DFT results

r²SCAN run on RuZnSr2O6 in P21/c, #14 finished: worst-axis resistivity scaling figure of merit ρ0 × λ = 42.1 ×10⁻¹⁶ Ω m², transport spin polarisation = 100 %
HSE run on BeMg3Te4 in P-43m finished: ΔEf = -0.9 eV per atom
r²SCAN run on Ta3NbRu2 in Cmmm finished: volume-normalised absorption cross-section of a small spherical particle in water over 400–700 nm = 8.8 μm²/μm³, volume-normalised absorption cross-section of a small spherical particle in water over 700–1350 nm = 3.2 μm²/μm³
r²SCAN run on Pt3PdHf4 in Pm, #6 finished: shear modulus G = 55.4 GPa, Young's modulus of elasticity = 151 GPa, Poisson's ratio (μ) = 0.36, ρ = 15.7 g/cm^3, bulk modulus under hydrostatic loading = 178 GPa, A^U = 2.5
r²SCAN run on YGdRb2O4 in P-3m1, #164 finished: net magnetic moment μ = 0.0 μ_B/atom
r²SCAN run on Al5CuSe8 in C2, #5 finished: electron Fröhlich parameter αe = 0.491, polaron binding energy for electrons = 20 meV, e⁻ polaron eff. mass = 0.28 m0, average energy of the polar longitudinal-optic modes = 40 meV
r²SCAN run on CoMn3Pr2Si4 in P-4m2, #115 finished: ΔEf = -0.6 eV per atom
PET-OMat-S (machine-learned potential) run on GaZrSc in I4mm, #107, lattice fixed to that of ScZrAl finished: wavenumber of the lowest-lying optical phonon at the Brillouin zone centre (negative if imaginary) = 132.4 cm-1
r²SCAN run on Ga2CuAgSe4 in I-4, #82 finished: atomic volume = 23 A^3/atom
r²SCAN run on Al2Au3NiZr2 in P3m1, #156 finished: B0 = 151 GPa
AM05 run on pyrochlore lead pyrotantalate finished: calculated minimum direct band gap = 1.694 eV
GFN1-xTB (tight binding) run on SiN2 in Pa-3, +2.4% uniaxial strain along [001] finished: atomic volume = 8 A^3/atom